Crystal; Space group; Method; Result
rhombohedral La2Pt15Ag2; No. 166; DFT-r2SCAN; "mean Bader basin volume (La) 19.7 Å³; mean Bader basin volume (Pt) 17.6 Å³; mean Bader basin volume (Ag) 15.7 Å³"
MgPt6Al8; R-3; DFT-r2SCAN; "mean Bader basin volume (Mg) 5.2 Å³; mean Bader basin volume (Pt) 31.2 Å³; mean Bader basin volume (Al) 6.3 Å³"
orthorhombic Sr2CaRh; No. 63; r2SCAN+rVV10; "mean Bader basin volume (Sr) 27.2 Å³; mean Bader basin volume (Ca) 30.7 Å³; mean Bader basin volume (Rh) 52.4 Å³"
hexagonal La10Ga3As3; No. 189; DFT-r2SCAN; "mean Bader basin volume (La) 27.6 Å³; mean Bader basin volume (Ga) 34.5 Å³; mean Bader basin volume (As) 33.2 Å³"
triclinic Co4NiRh; No. 2; DFT-r2SCAN; "mean Bader basin volume (Co) 10.7 Å³; mean Bader basin volume (Ni) 11.0 Å³; mean Bader basin volume (Rh) 14.7 Å³"
monoclinic Na2PbCeSe4; No. 10; r2SCAN+rVV10; "mean Bader basin volume (Na) 9.9 Å³; mean Bader basin volume (Pb) 24.9 Å³; mean Bader basin volume (Ce) 19.8 Å³; mean Bader basin volume (Se) 37.6 Å³"
triclinic C8H8ClN3S; No. 2; r2SCAN+rVV10; "mean Bader basin volume (C) 9.6 Å³; mean Bader basin volume (H) 5.3 Å³; mean Bader basin volume (N) 14.5 Å³; mean Bader basin volume (S) 32.7 Å³; mean Bader basin volume (Cl) 29.1 Å³"
Hf4C3S; P63/mmc; DFT-r2SCAN; "mean Bader basin volume (Hf) 11.7 Å³; mean Bader basin volume (C) 14.1 Å³; mean Bader basin volume (S) 20.5 Å³"
monoclinic ordered SrHf0.5Zr0.5As2; No. 10; DFT-r2SCAN; "mean Bader basin volume (Sr) 19.0 Å³; mean Bader basin volume (Hf) 14.7 Å³; mean Bader basin volume (Zr) 14.8 Å³; mean Bader basin volume (As) 32.8 Å³"
monoclinic Pb2Ti3O8; No. 12; r2SCAN+rVV10; "mean Bader basin volume (Pb) 23.1 Å³; mean Bader basin volume (Ti) 6.9 Å³; mean Bader basin volume (O) 13.8 Å³"
orthorhombic Ca2MgAu9Zn2; No. 21; DFT-r2SCAN; "mean Bader basin volume (Ca) 13.1 Å³; mean Bader basin volume (Mg) 5.5 Å³; mean Bader basin volume (Au) 22.9 Å³; mean Bader basin volume (Zn) 13.3 Å³"
monoclinic Ca2Ni2Al3; No. 12; DFT-r2SCAN; "mean Bader basin volume (Ca) 14.7 Å³; mean Bader basin volume (Ni) 27.4 Å³; mean Bader basin volume (Al) 15.6 Å³"